[PBEsol+DMFT] TaTiPb2O6 (P4/mmm, tetragonal): Sommerfeld coefficient γ = 9.48 mJ/(mol K²)
[PBEsol+DMFT] Ti2CO, (110) film, about 8 Å thick, with V for the outermost Ti: Sommerfeld coefficient γ = 8.684 mJ/(mol K²)
[PBEsol+DMFT] Ga2CoRh4Mg (P4/mmm, tetragonal), +1.2% shear strain between [001] and [110]: Sommerfeld coefficient γ = 4.096 mJ/(mol K²)
[PBEsol+DMFT] Co2Cu3Al2 (R3m), (11-20) surface, 5.2 Å film: Sommerfeld coefficient γ = 105.00 mJ/(mol K²)
[PBEsol+DMFT] Cu3BaO4 (Cmmm, orthorhombic), +4.5% uniaxial strain along [001], other dimensions held: Sommerfeld coefficient γ = 24.520 mJ/(mol K²)
[PBEsol+DMFT] Co7Mo (Pmmm, orthorhombic): Sommerfeld coefficient γ = 91.28 mJ/(mol K²)
[PBEsol+DMFT] AgWNbTi (Pmmm, orthorhombic), on the lattice of TiNbWRu: Sommerfeld coefficient γ = 8.528 mJ/(mol K²)
[PBEsol+DMFT] body-centered cubic V, -1.5% uniaxial strain along [111]: Sommerfeld coefficient γ = 5.592 mJ/(mol K²) [experiment: unstrained V (Im-3m): Sommerfeld coefficient = 9.3 mJ/(mol K²) (low-temperature heat capacity)]
[PBEsol+DMFT] MgTiZr2C (P4/mmm): Sommerfeld coefficient γ = 8.265 mJ/(mol K²)
[PBEsol+DMFT] NbV4Mn5 (P4/mmm), (110) surface, 4.1 Å film: Sommerfeld coefficient γ = 96.30 mJ/(mol K²)
[PBEsol+DMFT] V2Co3Ni3 (Pmmm): Sommerfeld coefficient γ = 25.896 mJ/(mol K²)
[PBEsol+DMFT] RuCoSc2C4 (P-4m2, tetragonal): Sommerfeld coefficient γ = 14.512 mJ/(mol K²)
[PBEsol+DMFT] NiCoPt4 (P4/nmm, tetragonal): Sommerfeld coefficient γ = 70.38 mJ/(mol K²)
[PBEsol+DMFT] Ni2Se3 (R-3), -1% biaxial strain in the (0001) plane: Sommerfeld coefficient γ = 8.845 mJ/(mol K²)
[PBEsol+DMFT] MoWSi2 (P-6m2, hexagonal): Sommerfeld coefficient γ = 3.540 mJ/(mol K²)
[PBEsol+DMFT] Mn7Pt (P4/mmm) (remark: not the ground state): Sommerfeld coefficient γ = 79.592 mJ/(mol K²)